Computed values

ZnBeTe2 in Pmc2_1, No. 26 was studied in mBEEF, where its unit cell volume equals 203.8 Å³ and its number of formula units Z equals 2.
Within r2SCAN, HfSb in P2_13, No. 198 is found to have a conventional cell volume of 176.6 Å³, a number of formula units Z of 4 and a volume per atom of 22.08 Å³.